DFT results

crystal	symmetry	functional	net magnetization [μB/atom]
NaTlSb2S4	No. 5	r²SCAN+rVV10	0.00
Cs2TiS3	Cmcm	DFT-PBE	0.00